Calculated properties

Q: What does HSE06 give for Hf$_{3}$Zr (space group P$\bar{6}$m2, #187)?
A: The single-crystal elastic constant C13 is 61.81 GPa, the single-crystal elastic constant C33 is 196.5 GPa, the single-crystal elastic constant C44 is 68.11 GPa, the ν$_{H}$ is 0.245, the polycrystalline longitudinal sound velocity is 4.142 km/s and the aggregate shear-wave velocity V$_{S}$ is 2.409 km/s.

Q: What does r²SCAN+rVV10 give for fcc Pd(111)/triclinic In$_{4}$Sn$_{3}$O$_{12}$(001) (remark: this method failed a lab check: work of separation)?
A: The W$_{sep}$ is 1.56 J/m2.

Task: estimate the r²SCAN result for Ba$_{3}$V$_{2}$O$_{8}$ (space group R$\bar{3}$m, #166) (under uniaxial strain of -0.75% in the [1$\bar{1}$00] direction) (remark: without LO-TO splitting).
Answer: highest Γ-point phonon frequency 872 cm⁻¹

Task: estimate the HSE06 with spin–orbit coupling result for holes in wolframite-type MgMoO4 (space group P2/c).
Answer: thermopower S with 1e+18 carriers/cm³ at 300 K 742 uV/K, thermopower S with 1e+19 carriers/cm³ at 300 K 544 uV/K, thermopower S with 1e+20 carriers/cm³ at 300 K 346 uV/K and thermopower S with 1e+21 carriers/cm³ at 300 K 154 uV/K

Q: What does PBEsol give for AuGeP (space group P3m1, #156)?
A: The average DOS within approximately ±0.2 eV of the Fermi level is 0.397 states/eV per atom, the average electron speed at the Fermi level is 9.830 10⁵ m/s, the modulus of rigidity (Hill average) is 38.81 GPa, the Young's modulus (Voigt–Reuss–Hill average) is 104.3 GPa, the single-crystal elastic constant C11 is 150.0 GPa and the single-crystal elastic constant C12 is 71.64 GPa.

Q: What does r²SCAN+rVV10 give for Sr$_{3}$Ag$_{2}$Bi$_{3}$ (space group Cmcm, #63)?
A: The interband part of Im ε(ω) at a photon energy of 3 eV is 16 and the interband part of Im ε(ω) at a photon energy of 5 eV is 5.7.

Q: What does r²SCAN with HSE06 band edges give for interstitial F in Pr5Si2O8(SeO3)3F (space group P-1) (in the growth that favours it most)?
A: The charge-state 0 formation energy (E$_{F}$ at the VB maximum) is 2.34 eV and the charge-state -1 formation energy (E$_{F}$ at the VB maximum) is 3.45 eV.

Task: estimate the HSE06 with spin–orbit coupling result for In0.5Ga0.5As0.25P0.75/Ge on GaAs(110) (remark: this method failed a lab check: barrier for electrons).
Answer: ΔE$_{c}$ (second layer relative to the first layer) -0.136 eV

Task: estimate the r²SCAN result for Al5PSb4 (space group R3m) (at 1.5 GPa).
Answer: theoretical bandgap energy 0.70 eV

Q: What does HSE06 give for LiInTe$_{2}$ (space group P3m1, #156)?
A: The theoretical bandgap energy is 1.01 eV.
In experiments on LiInTe2 (tetragonal, I-42d), the band gap is 1.5 eV (direct).

Q: What does r²SCAN+U give for Na$_{2}$LiNpCl$_{8}$ (space group P2/m, #10)?
A: The absolute local spin moment on Np including SOC is 2.06 Bohr magnetons and the net μ$_{spin}$ (SOC) is 1.89 μB per formula unit.

Task: estimate the HSE06 result for Ge$_{3}$Si (space group P$\bar{4}$m2, #115).
Answer: theoretical minimum direct energy gap 1.18 eV and theoretical band gap with SOC 0.83 eV

Task: estimate the r²SCAN result for alpha-PbO2-type ZnF$_{2}$.
Answer: Zn 3d electron count per atom (filled states) 10, band center ε_3d − E$_{VBM}$ of occupied Zn states -2.81 eV, F 2p electron count per atom (filled states) 5.8 and band center ε_2p − E$_{VBM}$ of occupied F states -2.74 eV

Q: What does r²SCAN give for K$_{2}$Na$_{3}$AuO$_{4}$ (space group C2/m, #12)?
A: The hydrostatic pressure coefficient of the energy gap is 54.4 meV/GPa, the theoretical bandgap volume deformation potential α$_{V}$ is -2.63 eV, the theoretical V(∂E$_{g}$^dir/∂V) is -1.23 eV and the bulk modulus is 48.3 GPa.

Q: What does PBEsol give for YS$_{2}$ (space group C2/m, #12) (at the lattice parameters of LuS$_{2}$)?
A: The Debye temperature derived from elastic moduli is 341.6 K.

Q: What does r²SCAN+U+rVV10 give for MnMgTlBr₅ (space group C2/c)?
A: The ΔE$_{f}$ is -1.29 eV per atom.

Task: estimate the r²SCAN+rVV10 shifted to the HSE06 gap result for PtPTe (space group Pbcn, #60).
Answer: refractive index in the long-wavelength limit 3.54, ε$_{∞}$ 12.5, index of refraction n for 589 nm light 4.53, static electronic birefringence 0.495, birefringence at 589 nm 0.070 and absorption threshold for vertical transitions at α = 1 μm⁻¹ 2.07 eV

Task: estimate the r²SCAN result for a neutral vacant Pd site in TiAl3-type VPd$_{3}$ (Pd-rich growth, Wyckoff site 2b at x = 0, y = 0, z = 0.5).
Answer: energy of formation 1.48 eV

Task: estimate the HSE06 result for LiBa$_{2}$CuP$_{2}$(11$\bar{2}$0) (space group P$\bar{6}$m2, #187) (6.4 Å thick film).
Answer: surface IP 3.24 eV

Task: estimate the r²SCAN result for Lu$_{2}$IBr$_{5}$ (space group C2, #5).
Answer: net spin moment 0.00 Bohr magnetons per atom

Task: estimate the r²SCAN+SOC result for Hf2VRh9 (space group P-3m1).
Answer: V/N 14.5 Å^3/atom

Task: estimate the r²SCAN result for Hf$_{3}$Zr$_{2}$Bi$_{2}$ (space group C2/m, #12).
Answer: interband ε$_{2}$ averaged over 800–2500 nm 32

Task: estimate the r²SCAN+rVV10 result for CsPbInCl$_{6}$ (space group P312, #149).
Answer: E_above_hull 67 meV atom⁻¹, cohesive energy 3.24 eV per atom, mass per unit volume 3.44 g/cc and formation energy with SOC -1.609 eV per atom

Q: What does r²SCAN shifted to the HSE06 gap give for PaPuO$_{4}$ (space group R$\bar{3}$m, #166)?
A: The theoretical onset–gap separation (E$_{onset}$ − E$_{gap}$) is 0.03 eV, the absorption threshold for vertical transitions at α = 10 μm⁻¹ is 2.18 eV, the 589 nm absorption coefficient due to k-conserving transitions is 5.1 per μm and the ideal solar cell efficiency for a 0.5 μm thick absorber with direct absorption only is 21.4 %.

Q: What does r²SCAN+rVV10 with HSE06 band edges give for Ag(110)/ML GaTe (remark: this method failed a lab check: a barrier's change between two contacts, against spectra)?
A: The Φ$_{Bn}$ is 0.386 eV and the Φ$_{Bp}$ is 1.74 eV.

Task: estimate the PBEsol result for BaNbRhAs$_{2}$ (space group I$\bar{4}$m2, #119).
Answer: V/N 21.9 Å^3/atom

Task: estimate the r²SCAN with spin–orbit coupling result for BaCoTeO$_{6}$ (space group C2, #5).
Answer: orbital moment μ$_{L}$ of Co with magnetisation parallel to [4 0 $\bar{3}$] 0.015 Bohr magnetons and orbital moment μ$_{L}$ of Co for b-axis magnetisation 0.035 Bohr magnetons

Task: estimate the r²SCAN result for Al$_{6}$P$_{2}$As$_{3}$Sb (space group P3m1, #156).
Answer: theoretical minimum vertical band gap 0.947 eV

Task: estimate the r²SCAN+U result for MgNi$_{3}$O$_{4}$ (space group I4/mmm, #139).
Answer: modulus of elasticity in shear 115 GPa and tensile modulus 291 GPa

Task: estimate the r²SCAN result for AlRuF$_{6}$ (space group R$\bar{3}$, #148).
Answer: m$_{e}$* (DOS) 36 m_e, effective density of states for electrons at T = 300 K 5.4e+21 cm^-3, energy of the next same-spin conduction band above the lowest conduction band 1.61 eV, exchange splitting between the conduction band minima of the two spin channels 1.32 eV, effective mass of holes 28 m_e and DOS effective mass m*$_{DOS}$ (holes) 25 m_e

Q: What does r²SCAN give for Cr$_{5}$Se$_{8}$ (space group C2/m, #12)?
A: The Cr 3d electron count per atom (filled states) is 4.8, the Cr 3d-band center vs. E$_{F}$ (occupied states) is -2.18 eV, the Se 4p electron count per atom (filled states) is 4.5 and the Se 4p-band center vs. E$_{F}$ (occupied states) is -2.89 eV.

Task: estimate the HSE06 result for Rh$_{5}$GaS$_{8}$ (space group I$\bar{4}$m2, #119) (remark: doubtful: the run may have ended in a false, metastable or unconverged electronic or spin state).
Answer: average DOS within approximately ±0.4 eV of the Fermi level 0.477 states/eV per atom